Calculated properties

* tetragonal Cu1 Ni12 V1 Zn2 (101) (P4/mmm, #123): r2SCAN non-dissociative N$_{2}$ adsorption energy with the r2SCAN functional -0.64 eV